DFT results

formula; symmetry; system; functional; remark; result
YBi; Pm-3m; on the lattice of ScBi; rMS-RPBEl; doubtful; mean Fermi velocity 3.561 10⁵ m/s
tetragonal Mg1 Rh2 W1; P4/mmm; +3% (100) biaxial strain; r²SCAN; doubtful; "mean Fermi velocity 5.126 10⁵ m/s; energy relative to the unstrained cell 24.48 meV/atom"
rhombohedral In1 S1 Y2; R-3m; -; LDA (VWN); doubtful; mean Fermi velocity 4.247 10⁵ m/s
tetragonal ordered HfZn0.5Cd0.5; P4/mmm; -; r²SCAN; -; "mean Fermi velocity 4.015 10⁵ m/s; Drude plasma energy (mean over directions) 4.663 eV; Drude plasma energy (in the basal plane) 4.968 eV; Drude plasma energy (along c) 3.983 eV; resistivity times mean free path, ρλ (mean over directions) 11.77 10⁻¹⁶ Ω m²; resistivity times mean free path, ρλ (in the basal plane) 9.731 10⁻¹⁶ Ω m²"
L12 YPt3; Pm-3m; -; rev-vdW-DF2; doubtful; mean Fermi velocity 3.963 10⁵ m/s
B2 MnPd; Pm-3m; shear strain of +5.4% between the [110] and [001] directions; PBEsol; "not the ground state; doubtful"; mean Fermi velocity 4.910 10⁵ m/s
rhombohedral Ge1 Mo1 O2; R-3m; -; HSE06; -; "mean Fermi velocity 7.421 10⁵ m/s; shear modulus (Hill average) 90.90 GPa; Young's modulus (Hill average) 229.9 GPa; elastic constant C11 320.4 GPa; elastic constant C12 121.6 GPa; elastic constant C13 38.71 GPa"
CaAgYZn; P4mm; -; PBEsol; -; "mean Fermi velocity 3.890 10⁵ m/s; shear modulus (Hill average) 28.44 GPa; Young's modulus (Hill average) 72.04 GPa; elastic constant C11 79.47 GPa; elastic constant C12 37.83 GPa; elastic constant C13 36.02 GPa"
cubic Rh1 Te1 Zn1; F-43m; +2.4% (110) biaxial strain; LAK; -; mean Fermi velocity 6.453 10⁵ m/s
cubic Sn1 Ti3; Pm-3m; -2.4% (110) biaxial strain; HSE06; doubtful; mean Fermi velocity 2.288 10⁵ m/s
MgScCuPt; P4mm; -; HSE06; doubtful; mean Fermi velocity 6.486 10⁵ m/s
tetragonal Cu1 In1 Ni2; P4/mmm; -; SCAN; doubtful; mean Fermi velocity 4.028 10⁵ m/s